Computed values

compound & space group & system & theory & result & experiment \\
\hline
Na2TeF6 & P-31m & - & HSE06+BSE & binding energy E_bind of the lowest momentum-direct exciton 1.711 eV; first bright exciton energy EX 3.734 eV; BSE refractive index at 589 nm 1.686 & - \\
C8H2Cl4O4 & C2/m & - & G0W0+BSE & binding energy E_bind of the lowest momentum-direct exciton 2.251 eV; BSE refractive index at 589 nm 1.748 & - \\
Cs3TlF4 & R3m & (0001) biaxial strain, ε = -2% & G0W0+BSE & binding energy E_bind of the lowest momentum-direct exciton 1.551 eV; first bright exciton energy EX 5.707 eV; BSE refractive index at 589 nm 1.673 & - \\
KAlSiO4 & I-4 & - & HSE06+BSE & binding energy E_bind of the lowest momentum-direct exciton 1.090 eV; BSE refractive index at 589 nm 1.588 & KAlSiO4 (kaliophilite): refractive index = 1.532 (at 589 nm, single tabulated index) \\
SrHfF6 & R-3m & - & HSE06+BSE & binding energy E_bind of the lowest momentum-direct exciton 2.358 eV; first bright exciton energy EX 7.146 eV; BSE refractive index at 589 nm 1.597 & - \\
KLi2VO4 & I-42m & - & HSE06+BSE & binding energy E_bind of the lowest momentum-direct exciton 2.526 eV; first bright exciton energy EX 3.489 eV; BSE refractive index at 589 nm 1.845 & - \\
ZrMo2O8 & C2/m & uniaxial [001] strain of +1.6%, laterally clamped & HSE06+BSE & binding energy E_bind of the lowest momentum-direct exciton 0.896 eV; first bright exciton energy EX 3.623 eV; BSE refractive index at 589 nm 2.242 & - \\
Sc2Al3BN6 & R3 & - & HSE06+BSE & binding energy E_bind of the lowest momentum-direct exciton 0.584 eV; first bright exciton energy EX 4.143 eV; BSE refractive index at 589 nm 2.496 & - \\
r-BN & R3m & -1% biaxial strain in the (0001) plane & HSE06+BSE & binding energy E_bind of the lowest momentum-direct exciton 0.851 eV; first bright exciton energy EX 5.232 eV; BSE refractive index at 589 nm 2.196 & unstrained BN (4-coordinated): refractive index = 2.117 (at 589 nm); unstrained BN (hexagonal, P63/mmc): exciton binding energy = 150 meV (approximate) \\
Na2HI & P4/mmm & - & HSE06+BSE & binding energy E_bind of the lowest momentum-direct exciton 0.561 eV; first bright exciton energy EX 3.369 eV; strong-absorption onset (α = 10 μm⁻¹) 3.179 eV; reflectance R at λ = 589 nm 14.04 %; n(589 nm) 2.198 & - \\
K4WO5 & I4 & (110) biaxial strain, ε = -1% & HSE06+BSE & binding energy E_bind of the lowest momentum-direct exciton 1.809 eV; first bright exciton energy EX 3.647 eV; BSE refractive index at 589 nm 1.831 & - \\
post-aragonite BaCO3 & - & - & HSE06+BSE & binding energy E_bind of the lowest momentum-direct exciton 2.101 eV; first bright exciton energy EX 5.770 eV; BSE refractive index at 589 nm 1.847 & BaCO3 (Pnma): refractive index = 1.6 (pigment) \\